Computed values

[DFT (r2SCAN)] rhombohedral CaMg2Cu2Sn2 in R-3m: bare Drude plasma energy = 4.11 eV, minimum unscreened ħω_p over polarizations = 3.39 eV, position of the lowest plasmon resonance = 0.99 eV, transparency bandwidth above the plasmon resonance = 0.00 eV, solar-weighted absorptance of an optically thick sample = 51 %, daylight transmittance of a 10 nm film = 23 %
[r²SCAN+U] cubic Ba4Nb3VO12 in Im-3m: bare Drude plasma energy = 2.03 eV, position of the lowest plasmon resonance = 0.69 eV, transparency bandwidth above the plasmon resonance = 0.34 eV, solar-weighted absorptance of an optically thick sample = 72 %, daylight transmittance of a 10 nm film = 89 %, mean imaginary part of the interband dielectric function from 800 to 2500 nm = 6.2
[r²SCAN+rVV10] rhombohedral La8Ge3SbTe4 in R-3m: bare Drude plasma energy = 2.35 eV, position of the lowest plasmon resonance = 0.60 eV, transparency bandwidth above the plasmon resonance = 0.06 eV, solar-weighted absorptance of an optically thick sample = 65 %, daylight transmittance of a 10 nm film = 45 %, spectral width of the hyperbolic regime = 0.00 eV
[DFT (r2SCAN)] cubic YPt4In in F-43m: bare Drude plasma energy = 3.62 eV, position of the lowest plasmon resonance = 12.85 eV, solar-weighted absorptance of an optically thick sample = 42 %, daylight transmittance of a 10 nm film = 14 %, mean imaginary part of the interband dielectric function from 800 to 2500 nm = 38
[DFT (r2SCAN)] tetragonal Sc5ZrAg4 in P4/mmm: bare Drude plasma energy = 3.83 eV, minimum unscreened ħω_p over polarizations = 2.62 eV, position of the lowest plasmon resonance = 11.62 eV, quasi-static Q_LSPR (−ε1/ε2) at 633 nm = 0.30, solar-weighted absorptance of an optically thick sample = 41 %, daylight transmittance of a 10 nm film = 41 %
[DFT (r2SCAN)] HfPt2Al3 in Pmc21: bare Drude plasma energy = 3.45 eV, minimum unscreened ħω_p over polarizations = 3.02 eV, position of the lowest plasmon resonance = 18.07 eV, quasi-static Q_LSPR (−ε1/ε2) at 633 nm = 0.07, solar-weighted absorptance of an optically thick sample = 39 %, daylight transmittance of a 10 nm film = 21 %
[DFT (r2SCAN)] tetragonal LaScPt in P4/nmm: bare Drude plasma energy = 4.16 eV, minimum unscreened ħω_p over polarizations = 3.49 eV, position of the lowest plasmon resonance = 11.58 eV, quasi-static Q_LSPR (−ε1/ε2) at 633 nm = 0.15, solar-weighted absorptance of an optically thick sample = 45 %, daylight transmittance of a 10 nm film = 29 %
[DFT (r2SCAN)] tetragonal Mg6PdAu in I4/mmm: bare Drude plasma energy = 6.88 eV, minimum unscreened ħω_p over polarizations = 6.45 eV, position of the lowest plasmon resonance = 10.33 eV, quasi-static Q_LSPR (−ε1/ε2) at 633 nm = 1.3, solar-weighted absorptance of an optically thick sample = 20 %, daylight transmittance of a 10 nm film = 24 %
[DFT (r2SCAN)] orthorhombic Nb2RhAu2 in Immm: bare Drude plasma energy = 4.81 eV, minimum unscreened ħω_p over polarizations = 3.26 eV, position of the lowest plasmon resonance = 12.26 eV, quasi-static Q_LSPR (−ε1/ε2) at 633 nm = 0.05, solar-weighted absorptance of an optically thick sample = 39 %, daylight transmittance of a 10 nm film = 19 %
[DFT (r2SCAN)] YZr2Ir2In3 in Amm2: bare Drude plasma energy = 3.53 eV, minimum unscreened ħω_p over polarizations = 2.64 eV, position of the lowest plasmon resonance = 14.28 eV, solar-weighted absorptance of an optically thick sample = 41 %, daylight transmittance of a 10 nm film = 21 %, spectral width of the hyperbolic regime = 0.00 eV
[DFT (r2SCAN)] tetragonal CuAgAu2 in P4/mmm: bare Drude plasma energy = 8.48 eV, minimum unscreened ħω_p over polarizations = 7.68 eV, quasi-static Q_LSPR (−ε1/ε2) at 633 nm = 2.5, solar-weighted absorptance of an optically thick sample = 20 %, daylight transmittance of a 10 nm film = 50 %, spectral width of the hyperbolic regime = 0.00 eV
[DFT (r2SCAN)] hexagonal Ti6GeSb2 in P-62m: bare Drude plasma energy = 1.52 eV, minimum unscreened ħω_p over polarizations = 1.45 eV, position of the lowest plasmon resonance = 17.80 eV, quasi-static Q_LSPR (−ε1/ε2) at 633 nm = 0.26, solar-weighted absorptance of an optically thick sample = 44 %, daylight transmittance of a 10 nm film = 33 %